When a $\mathrm{Mn_{Fe}}$ center in FeGa$_5$ (I4/mcm, No. 140) (1 out of 8) is calculated with BEEF-vdW, the mean density of states in a window of roughly ±0.4 eV centred on E$_F$ is 0.546 states/eV per atom, the spin polarisation in the vicinity of the Fermi level is -33.17 %, the net spin magnetization integrated over the cell is 10.02 μ_B and the largest atomic spin magnetic moment is 2.003 μ_B.
We ran GGA-PBEsol on TaMo$_2$RuGe$_8$ (Pm, No. 6) and found that its mean density of states in a window of roughly ±0.4 eV centred on E$_F$ is 0.278 states/eV per atom.
When neutral antisite vanadium on the Al sublattice in VMoMnFeAl (R3m, No. 160) (periodic cell with 35 atoms) is calculated with r2SCAN+rVV10, the mean density of states in a window of roughly ±0.4 eV centred on E$_F$ is 0.603 states/eV per atom.
We ran r2SCAN+rVV10 on Ba$_3$Ta$_2$CrO$_9$ (P$\bar{3}$m1, No. 164) (-1% uniaxial strain parallel to [0001]) and found that its mean density of states in a window of roughly ±0.4 eV centred on E$_F$ is 0.134 states/eV per atom, its spin polarisation in the vicinity of the Fermi level is -70.86 %, its largest atomic spin magnetic moment is 2.303 μ_B, its E(ε) − E(0) is 1.103 meV atom⁻¹ and its uniaxial stress (tension positive) is -2.724 GPa.